r²SCAN run on CuMg4Pd2 (space group R-3m) (remark: metallic, and in good metals electrons carry most of the heat) finished: B/G = 2.97, longitudinal speed of sound = 4.62 km/s, shear-wave speed c_s = 2.23 km/s, mean sound velocity v_m = 2.50 km/s, characteristic Debye temperature Θ = 287 K, lower limit of lattice thermal conductivity = 0.75 W/(m·K)
r²SCAN run on RuTiZn4 (space group F-43m) finished: compression modulus = 159 GPa
r²SCAN run on Al2MoN4(101) (space group I-42d) (remark: may be polar) finished: surface energy γ = 2.36 J m-2
r2SCAN+rVV10 shifted to the HSE06 gap run on C17H13N3O (space group P-1) finished: real part of the refractive index at 589 nm with the electric field 26° off the a axis = 1.75, refractive index at 36° from [001] at a wavelength of 589 nm = 1.81, refractive index at 54° from [001] at a wavelength of 589 nm = 2.08
r2SCAN+rVV10 run on AgSe4Sn2Y (space group P2/m) finished: elastic stiffness C46 = 12.2 GPa
r²SCAN run on Ta5W2(001) (space group I4/mmm) finished: surface energy γ = 2.97 J m-2
revM06 run on MgSnTe2 (space group P3m1) finished: theoretical bandgap = 3.06 eV
r2SCAN+rVV10 run on ordered Y2Te0.5Se2.5 (space group C2/m) finished: specific heat capacity at constant volume c_V (T = 298 K) = 0.273 J g⁻¹ K⁻¹
PBEsol+D3(BJ) run on chalcopyrite InLiTe2, +0.8% (110) biaxial strain finished: volume = 31.0 A^3/atom
r2SCAN+U run on AgCr3O8 (space group C2/m) finished: E(VB) − E(VB−1) in the spin channel of the valence-band maximum = 0.03 eV
r2SCAN+rVV10 run on In8S3Te12 (space group C2/c) finished: CBM effective mass = 0.46 mₑ
r²SCAN run on BrCl3CsOP (space group P1) finished: calculated density = 2.946 g/cm^3, mean nearest-neighbor separation = 2.147 Å, length of lattice vector a = 5.869 Å, lattice constant b = 5.979 Å, length of lattice vector c = 6.692 Å, average distance from the P site to the atoms in its nearest-neighbour shell = 1.474 Å
r2SCAN with HSE06 band edges run on double perovskite La2O6TiZn, antisite Zn on the La sublattice (Zn_La) finished: (-1/+1) transition level below the conduction band = 4.13 eV
r²SCAN run on Mg11NiSr (space group C2/m) (remark: metallic, and in good metals electrons carry most of the heat) finished: B/G = 2.14, longitudinal speed of sound = 5.30 km/s, shear-wave speed c_s = 2.85 km/s, mean sound velocity v_m = 3.18 km/s, characteristic Debye temperature Θ = 332 K, lower limit of lattice thermal conductivity = 0.76 W/(m·K)
r2SCAN with HSE06 band edges run on γ-Ge3N4 (space group Fd-3m), C on N's site, in equilibrium with the phases into which the crystal would decompose finished: defect formation energy of the 0 charge state for E_F at the valence band edge = 3.38 eV, defect formation energy of the -1 charge state for E_F at the valence band edge = 4.68 eV
r2SCAN + SOC run on CsCu3O2 (space group P-3m1), holes finished: S at carrier concentration 1e+18 cm⁻³ and T = 600 K = 711 μV/K, S at carrier concentration 1e+19 cm⁻³ and T = 600 K = 514 μV/K, S at carrier concentration 1e+20 cm⁻³ and T = 600 K = 318 μV/K, S at carrier concentration 1e+21 cm⁻³ and T = 600 K = 138 μV/K